Calculated properties

Crystal & Symmetry & Case & Theory & Remark & Solution energy referenced to the solute chemical potential at saturation [eV] & Volume change ΔV [Å³ per solute atom] \\
\hline
Bi$_8$Se$_9$ & R$\bar{3}$m & dilute fluorine substitutional on selenium & r2SCAN+rVV10 & - & 1.25 & -12.5 \\
L12 TiAl$_3$ & - & dilute Zn impurity & r²SCAN & it replaces Al & 0.09 & -1.8 \\
epsilon-TaN & P$\bar{6}$2m & dilute Al impurity & r²SCAN & it replaces Ta & 2.14 & -3.5 \\
ordered TiGe$_{0.5}$Si$_{1.5}$ & C222$_1$ & dilute boron substitutional on silicon & r²SCAN & - & 2.57 & -5.9 \\